Computed values

[r2SCAN] Ir5Ta4 [I4/mmm, no. 139]: V/N = 15.8 Å³/atom
[r2SCAN] Y3Ge7 [Cmmm]: V/N = 20.7 Å³/atom
[SCAN] dinickel boride [P63/mmc, no. 194]: mean density of states in a window of roughly ±0.2 eV centred on EF = 0.605 states/eV per atom
[r2SCAN+rVV10] CH5B9Br5Cs [P4/nmm]: upper limit of the phonon spectrum = 3254 1/cm, arithmetic mean of the phonon frequencies = 710 1/cm, θD (from mean phonon frequency) = 1361 K, maximum phonon gap = 1514 1/cm, zero-point energy correction = 132.0 meV per atom, mass-specific isochoric heat capacity at 298 K = 0.442 J/(g K)
[r2SCAN] HfNbMo2 [Fm-3m]: average volume of hafnium atoms by Bader partitioning = 14.2 Å3, average volume of niobium atoms by Bader partitioning = 15.7 Å3, average volume of molybdenum atoms by Bader partitioning = 19.7 Å3
[r2SCAN] barium bismuth titanate [I4/mmm, no. 139] (remark: has imaginary modes; without LO-TO splitting): highest-frequency Γ mode without LO–TO splitting = 836 1/cm
[r2SCAN] Ca2Au3ZnSn4 [P-4m2]: V/N = 23.6 Å³/atom
[HSE06] Ag4Br5Na [I4/mmm, no. 139], -1.6% (001) biaxial strain: softest optical mode frequency at q = 0 (negative if unstable) = 22.00 1/cm
[HSE06] CeK3Pu2Se6 [C2/m, no. 12]: theoretical min. direct gap = 2.29 eV
[r2SCAN] Y2RuPd3Si4 [P-4m2]: PDOS(EF) of yttrium 4d orbitals per eV per atom of Y = 0.52, PDOS(EF) of ruthenium 4d orbitals per eV per atom of Ru = 0.54, PDOS(EF) of palladium 4d orbitals per eV per atom of Pd = 0.26, PDOS(EF) of silicon 3p orbitals per eV per atom of Si = 0.24
[r2SCAN+U] TlSr4Fe2O9 [Fmm2]: average volume of thallium atoms by Bader partitioning = 18.8 Å3, average volume of strontium atoms by Bader partitioning = 15.9 Å3, average volume of iron atoms by Bader partitioning = 7.2 Å3, average volume of oxygen atoms by Bader partitioning = 13.6 Å3
[Boltzmann equation in r2SCAN] AlCuHg2Se4 [I-4, no. 82]: ratio of coherence conductivity κc to total lattice thermal conductivity κL at 300 K (BTE with the r2SCAN functional) = 10.93 %, lattice thermal conductivity anisotropy ratio κ_max/κ_min at 300 K (BTE, r2SCAN) = 1.01, worst-direction phonon thermal conductivity kph at 300 K (Boltzmann transport, r2SCAN) = 0.80 W m⁻¹ K⁻¹, mean relative phonon linewidth at 300 K (BTE, r2SCAN) = 5.02 %, direction-averaged lattice contribution to the thermal conductivity at 300 K from Boltzmann transport theory at the r2SCAN level = 0.81 W m⁻¹ K⁻¹
[r2SCAN+D3(BJ)] Mg2Ta2IBr7 [Cm]: V/N = 26.4 Å³/atom
[r2SCAN+rVV10] FrTlS [Pnma]: abs(CQ) for S = 4.27 MHz, highest S NQR frequency = 2.14 MHz
[r2SCAN] 3R-CuO2Y, +2% uniaxial strain parallel to [11-20] (remark: without LO-TO splitting): highest-frequency Γ mode without LO–TO splitting = 678 1/cm
[r2SCAN+D3(BJ)-ATM] calcium trisulfide [Aea2, no. 41], -2.25% (001) biaxial strain: softest optical mode frequency at q = 0 (negative if unstable) = 49.31 1/cm